DFT results

r²SCAN run on Ag₂CdS₃SiTe in Cm finished: isochoric heat capacity (50 K) = 76.8 J/(mol K), isochoric heat capacity (100 K) = 124.0 J/(mol K), isochoric heat capacity (200 K) = 166.4 J/(mol K), isochoric heat capacity (298 K) = 182.4 J/(mol K), isochoric heat capacity (600 K) = 194.4 J/(mol K), isochoric heat capacity (1000 K) = 197.6 J/(mol K)
r²SCAN+rVV10 run on ordered CdSe₀.₂₅S₀.₇₅ in R3m finished: isochoric heat capacity (50 K) = 18.6 J/(mol K), isochoric heat capacity (100 K) = 32.0 J/(mol K), isochoric heat capacity (200 K) = 43.4 J/(mol K), isochoric heat capacity (298 K) = 46.6 J/(mol K), isochoric heat capacity (600 K) = 49.0 J/(mol K), isochoric heat capacity (1000 K) = 49.6 J/(mol K)
r²SCAN run on B₂Ba₂CaS₆ in C2/m finished: isochoric heat capacity (50 K) = 80 J/(mol K), isochoric heat capacity (100 K) = 147 J/(mol K), isochoric heat capacity (200 K) = 205 J/(mol K), isochoric heat capacity (298 K) = 230 J/(mol K), isochoric heat capacity (600 K) = 260 J/(mol K), isochoric heat capacity (1000 K) = 268 J/(mol K)
r²SCAN+U run on Ba₃MnO₉Ru₂ in P3̄m1 finished: isochoric heat capacity (50 K) = 58 J/(mol K), isochoric heat capacity (100 K) = 150 J/(mol K), isochoric heat capacity (200 K) = 260 J/(mol K), isochoric heat capacity (298 K) = 309 J/(mol K), isochoric heat capacity (600 K) = 354 J/(mol K), isochoric heat capacity (1000 K) = 368 J/(mol K)